* HfO5SiSr (No. 15), p-type carriers: HSE06 + spin-orbit coupling 600 K Seebeck coefficient when doped to 1e+18 carriers per cubic centimeter 766 μV/K, 600 K Seebeck coefficient when doped to 1e+19 carriers per cubic centimeter 567 μV/K, 600 K Seebeck coefficient when doped to 1e+20 carriers per cubic centimeter 369 μV/K, 600 K Seebeck coefficient when doped to 1e+21 carriers per cubic centimeter 169 μV/K
* α-AuSe: r2SCAN+rVV10 modulus of rigidity 14.9 GPa, modulus of elasticity 39.4 GPa, Poisson ratio 0.33, ρ 9.75 g/cc, bulk modulus (K) 33.3 GPa, Ranganathan–Ostoja-Starzewski anisotropy index 8.5